Computed values

BaCaP2S6 (P-1, triclinic) was studied in DFT (PBE), where its total magnetic moment equals 0.00 μB per formula unit.
Al2CeSi2 (P-3m1, trigonal) was studied in DFT (r2SCAN), where its magnetic moment equals 1.13 μB per formula unit.
CoO(OH) (P212121) was studied in DFT (r2SCAN), where its magnetic moment equals 0.00 μB/formula unit.
rock salt europium(II) oxide was studied in DFT (r2SCAN), where its magnetic moment equals 7.0 μB/formula unit.
Within r2SCAN+rVV10, ZnPdF6 (R-3) is found to have a total magnetic moment of 0.00 μB per formula unit.
Ba3Ir4Tl4 (I-43m, cubic) was studied in DFT (r2SCAN), where its total magnetic moment equals 0.00 μB per formula unit.
InMg6Se7Te7Zn7 (R3, rhombohedral) was studied in HSEsol, where its net magnetic moment equals 0.00 μB per formula unit.
Within DFT (r2SCAN), CoFe3Ni3Pt (Cm, monoclinic) (remark: another spin order may be lower) is found to have a total spin moment of 13.15 μB per formula unit.
Al3CoLiMg (P3m1, trigonal) was studied in DFT (r2SCAN), where its net magnetic moment equals 0.00 μB per formula unit.
CaCl2EuH2 (P4mm, tetragonal) was studied in DFT (r2SCAN), where its magnetic moment per formula unit equals 7.00 μB.
Within DFT (r2SCAN), Ni2Pd3 (C2/m) is found to have a total magnetic moment of 2.8 μB per formula unit.
CoPdSi2 (Pmmn, orthorhombic) was studied in DFT-LDA, where its total spin moment equals 0.26 μB/formula unit.